## B19 TiNi (Pmma)
EAM (force field) results
remark: doubtful: it relaxed to a cell whose proportions differ from the given one's by over 8%
cell volume: 56.60 Å³
number of atoms in the cell: 4

## Cs3AgGe4 (Pmmn)
r2SCAN results
cell volume: 592.4 Å³
number of formula units Z: 2

## NbSe2I2 (P-1)
r²SCAN+rVV10 results
cell volume (10 atoms): 303.2 Å³

## Ba2CaSeO6 (Fm-3m)
r2SCAN results
cell volume (40 atoms): 551.6 Å³